First-principles data

At the DFT (PBE) level, monoclinic Sc2MgAl2Si2 (C2/m, No. 12) shows a density ρ of 2.96 g/cc, an E_coh of 4.16 eV/atom and a total DOS at the Fermi energy of 0.37 per eV per atom. At the DFT (PBE) level, tetragonal Hf5OsSb2 (I4/mcm, No. 140) shows a density ρ of 12.84 g/cc, a signed distance to the hull of all other phases (positive above) of 18 meV atom⁻¹, an E_coh of 6.21 eV/atom and a total DOS at the Fermi energy of 0.82 per eV per atom. According to DFT (PBE), trigonal Cu2B2S3 (P31m, No. 157) has a density ρ of 3.85 g/cc, a signed distance to the hull of all other phases (positive above) of 60 meV atom⁻¹ and an E_coh of 4.36 eV/atom. At the r2SCAN+rVV10 level, rhombohedral Ho4Sn3S12 (R3c, No. 161) shows a density ρ of 5.46 g/cc and a signed distance to the hull of all other phases (positive above) of 85 meV atom⁻¹. At the r2SCAN+rVV10 level, tetragonal LuAgCd2Te4 (I-42m, No. 121) shows a density ρ of 6.02 g/cc, a signed distance to the hull of all other phases (positive above) of 120 meV atom⁻¹ and an E_coh of 3.17 eV/atom. According to r2SCAN+rVV10, monoclinic Cu3Mn2O4F2 (C2/m, No. 12) has a density ρ of 5.36 g/cc, a signed distance to the hull of all other phases (positive above) of 187 meV atom⁻¹, an E_coh of 4.42 eV/atom and a total DOS at the Fermi energy of 0.19 per eV per atom. At the r2SCAN meta-GGA level, Sc2PbC MAX phase shows a density ρ of 6.83 g/cc, a signed distance to the hull of all other phases (positive above) of -70 meV atom⁻¹, an E_coh of 5.37 eV/atom and a total DOS at the Fermi energy of 0.51 per eV per atom. At the r2SCAN meta-GGA level, monoclinic LiBaInSb2 (P2/m, No. 10) (no spin) shows a density ρ of 5.17 g/cc and an E_coh of 3.06 eV/atom. In the lab, Mg2Tl (Fe2P type, P-62m) shows a density of 6.05 g/cm³ (powder, X-ray density). According to r2SCAN meta-GGA, orthorhombic Mg2Tl (Cmcm, No. 63) has a density ρ of 6.13 g/cc, an E_coh of 1.88 eV/atom and a total DOS at the Fermi energy of 0.358 per eV per atom. At the r2SCAN+D4 level, orthorhombic C7H4NCl (Pmm2, No. 25) shows a density ρ of 0.93 g/cc. At the r2SCAN meta-GGA level, SrFe2N3 (Cmc21) shows a density ρ of 5.12 g/cc, an E_coh of 4.66 eV/atom and a total DOS at the Fermi energy of 0.449 per eV per atom. At the r2SCAN meta-GGA level, orthorhombic LiNb3N4 (Pnnm, No. 58) shows a density ρ of 6.98 g/cc, a signed distance to the hull of all other phases (positive above) of -80 meV atom⁻¹, an E_coh of 6.34 eV/atom and a total DOS at the Fermi energy of 0.058 per eV per atom. At the r2SCAN meta-GGA level, rhombohedral Na2BaW2O8 (R-3, No. 148) shows a density ρ of 5.71 g/cc, a signed distance to the hull of all other phases (positive above) of 56 meV atom⁻¹ and an E_coh of 5.83 eV/atom. According to r2SCAN meta-GGA, orthorhombic USc2RhC4 (Immm, No. 71) has a density ρ of 8.01 g/cc, a signed distance to the hull of all other phases (positive above) of 101 meV atom⁻¹, an E_coh of 6.62 eV/atom and a total DOS at the Fermi energy of 0.38 per eV per atom. According to r2SCAN+U, trigonal RbFe(SeO4)2 (P321, No. 150) has a density ρ of 3.66 g/cc. According to r2SCAN meta-GGA, KNa(NO3)2 (R-3) has a density ρ of 2.17 g/cc, a signed distance to the hull of all other phases (positive above) of 10 meV atom⁻¹ and an E_coh of 3.87 eV/atom. According to r2SCAN+U, NiCoAc2O6 (R-3) has a density ρ of 9.26 g/cc and a signed distance to the hull of all other phases (positive above) of -11 meV atom⁻¹. At the r2SCAN meta-GGA level, RaSr2Ca (P4/mmm) shows a density ρ of 3.21 g/cc, a signed distance to the hull of all other phases (positive above) of 53 meV atom⁻¹, an E_coh of 1.73 eV/atom and a total DOS at the Fermi energy of 1.10 per eV per atom. Experimentally, PuP (Fm-3m) has a density of 9.974 g/cm³ (X-ray). According to r2SCAN meta-GGA, cubic plutonium monophosphide (PuP) (Fm-3m, No. 225) has a density ρ of 9.74 g/cc, a signed distance to the hull of all other phases (positive above) of -183 meV atom⁻¹ and an E_coh of 4.80 eV/atom. At the r2SCAN meta-GGA level, MgTaNb (Cmme) shows a density ρ of 8.71 g/cc, an E_coh of 5.30 eV/atom and a total DOS at the Fermi energy of 0.84 per eV per atom. According to r2SCAN+D4, monoclinic Au4P2S6 (C2/m, No. 12) has a density ρ of 6.38 g/cc and a signed distance to the hull of all other phases (positive above) of 69 meV atom⁻¹. According to r2SCAN meta-GGA, orthorhombic MgBe2O3 (Pca2_1, No. 29) has a density ρ of 3.10 g/cc, a signed distance to the hull of all other phases (positive above) of 70 meV atom⁻¹ and an E_coh of 5.88 eV/atom. According to r2SCAN meta-GGA, rhombohedral Yb2P (R-3m, No. 166) has a density ρ of 7.01 g/cc, a signed distance to the hull of all other phases (positive above) of 166 meV atom⁻¹, an E_coh of 3.50 eV/atom and a total DOS at the Fermi energy of 2.65 per eV per atom. In experiments on PbO (phase not stated), the cohesive energy is 662 kJ/mol, or 3.43 eV per atom (heats of formation). In experiments on PbO (red, tetragonal (litharge), P4/nmm), the density is 9.35 g/cm³ (303 K, X-ray). At the r2SCAN meta-GGA level, orthorhombic lead(II) oxide (PbO) (Ibam, No. 72) shows a density ρ of 8.95 g/cc, a signed distance to the hull of all other phases (positive above) of 14 meV atom⁻¹ and an E_coh of 4.06 eV/atom.